We ran GGA-PBEsol on luzonite-type As$_4$GaIn$_3$ (P$\bar{4}$3m, #215) and found that its unit cell volume is 214.3 Å³ and its number of atoms in the cell is 8.
When RbCu4TeS2 (P4/mmm) is calculated with r²SCAN, the unit-cell volume is 319.0 Å³ and the number of formula units Z is 2.
We ran r²SCAN on the Ta-Ir compound Ta$_8$Ir (I4/mmm, #139) and found that its unit cell volume (18 atoms) is 314.5 Å³.
When Rb$_5$NaSe$_3$ (rubidium sodium selenide) (P$\bar{6}$2m, #189) is calculated with GGA-PBEsol, the unit cell volume (9 atoms) is 358.7 Å³.
We ran GGA-PBEsol on the Fe-Al compound FeAl (Pm$\bar{3}$m, #221) and found that its unit-cell volume is 23.03 Å³ and its number of formula units Z is 1.
When the Y-Au-Zn-In compound YAuZnIn (F$\bar{4}$3m, #216) is calculated with SCAN+rVV10, the volume of the unit cell (Z = 4) is 316.5 Å³ and the volume per atom is 19.78 Å³.
When the Mn-Pt-Ni compound Mn$_2$PtNi$_9$ (P4/mmm, #123) is calculated with GGA-PBE, the unit cell volume (Z = 1) is 140.3 Å³.
When the La-Ni-In compound LaNi$_2$In (Pmma, #51) is calculated with GGA-PBEsol, the unit cell volume is 149.6 Å³, the number of formula units Z is 2 and the volume per atom is 18.70 Å³.
When Mg$_2$CoTa$_2$O$_8$ (magnesium cobalt tantalum oxide) (C2/c, #15) is calculated with r2SCAN+U, the unit-cell volume is 577.2 Å³ and the number of atoms in the cell is 52.
When Li$_2$S$_2$SeSn (Cmc2$_1$, #36) is calculated with GGA-PBEsol, the conventional cell volume is 556.0 Å³, the number of atoms in the cell is 24 and the volume per atom is 23.17 Å³.
We ran GGA-PBEsol on Be$_2$Ge (beryllium germanide) (Fm$\bar{3}$m, #225) and found that its volume of the unit cell is 151.6 Å³ and its number of formula units Z is 4.
We ran GGA-PBEsol on BeMg$_3$Te$_4$ (beryllium magnesium telluride) (P$\bar{4}$m2, #115) and found that its conventional cell volume (Z = 1) is 242.4 Å³.